DFT results

formula	symmetry	method	unit-cell volume (Z = 2) [Å³]
hexagonal In2Zr6P3S6	P63/m	r²SCAN	753.4